{"compound": "Ba2HfNbO6", "space_group": "P4/mmm", "method": "SevenNet-0 (machine-learned potential)", "unit cell volume [Å³]": 146.4, "number of atoms in the cell": 10}